Cd₃Y₂O₆ in R3m, No. 160, same cell size and shape as Mg₃Y₂O₆ by DFT-HSE06 → computed band gap 2.25 eV
MgSn5Te6 in C2/m, at 300 K by r2SCAN+rVV10 → κ_L ∥ a (within one 100 nm grain) 1.1 W m-1 K-1, lattice thermal conductivity κ_L of an individual 100 nm crystallite along the b axis 1.0 W m-1 K-1, single-grain lattice thermal conductivity κ_l (c axis, 100 nm grain) 1.2 W m-1 K-1
LiPt₇ in Fm3̄m, No. 225 by DFT-r2SCAN → R at λ = 450 nm 70 %, R at λ = 550 nm 78 %, R at λ = 633 nm 79 %, R at λ = 650 nm 79 %
SmSF in P4/nmm, No. 129, hole carriers by DFT-HSE06 → Seebeck coefficient α for a doping density of 1e+18/cm³ at 300 K 572 uV/K, Seebeck coefficient α for a doping density of 1e+19/cm³ at 300 K 375 uV/K, Seebeck coefficient α for a doping density of 1e+20/cm³ at 300 K 186 uV/K, Seebeck coefficient α for a doping density of 1e+21/cm³ at 300 K 39 uV/K
V₂Si in Pnma, No. 62 by DFT-r2SCAN → mean imaginary part of the interband dielectric function from 800 to 2500 nm 43
Ti on Si(110) by DFT-r2SCAN → γ_int -1.31 J/m2
β-Ge3N4 in P63/m, Cr on Ge's site, in equilibrium with the phases into which the crystal would decompose by r2SCAN with HSE06 band edges → E_f(q = +2, E_F = E_VBM) -0.21 eV, E_f(q = +1, E_F = E_VBM) 0.02 eV, E_f(q = 0, E_F = E_VBM) 1.28 eV, E_f(q = -1, E_F = E_VBM) 4.35 eV, E_f(q = -2, E_F = E_VBM) 8.59 eV
Li₄Ca(BO₃)₂ in Pnnm, No. 58, antisite Ca on the Li sublattice, 4g site at (0.17, 0.45, 0), under growth conditions most favorable to the defect by r2SCAN with HSE06 band edges → energy of defect formation with the Fermi level at the gap centre 0.35 eV
Bi12GeO20 in I23, Ge 3d5/2 core level by DFT-HSE06 → core-level binding energy referenced to the VBM 28.12 eV
Fe2B7 in Pbam by DFT-r2SCAN (remark: the magnetic order is undecided) → magnetic moment 0.00 μB per atom
Ni₃In₂Sb in P6/mmm, No. 191 by DFT-r2SCAN → crystallographic density D_x 8.57 g/cm³, energy above the convex hull of competing phases 74 meV/atom, E_coh 3.72 eV/atom, Fermi-level density of states 0.53 per eV per atom
NaCuHgSnS₄ in I4̄, No. 82 by MACE-MPA-0 (machine-learned potential) → single-crystal elastic constant C44 20.69 GPa, polycrystalline Poisson's ratio ν (Hill average) 0.354, longitudinal acoustic velocity (polycrystalline average) 3.758 km/s, transverse sound velocity v_t of the polycrystalline aggregate 1.788 km/s, Θ_D (elastic) 205.6 K